{"formula": "TiV2Mo3B4", "sg": "#38", "xc": "r²SCAN", "energy above the convex hull [meV per atom]": 2, "cohesion energy [eV/atom]": 6.28, "D(EF) [per eV per atom]": 0.29, "band-structure Sommerfeld coefficient γ_band [mJ/(mol K²)]": 6.8, "density [g/cc]": 7.41}
{"formula": "Ta4Nb2W3", "sg": "#164", "xc": "r²SCAN", "energy above the convex hull [meV per atom]": 16, "cohesion energy [eV/atom]": 7.68, "D(EF) [per eV per atom]": 0.93, "band-structure Sommerfeld coefficient γ_band [mJ/(mol K²)]": 19.80, "density [g/cc]": 15.71, "formation energy per atom including spin-orbit coupling [eV/atom]": -0.054}